## Ni₇Al (Fm3̄m)
DFT-r2SCAN results
colour CIELAB (L*): 83
colour CIELAB (a*): 3
colour CIELAB (b*): 0.00
colour CIELAB (C*): 3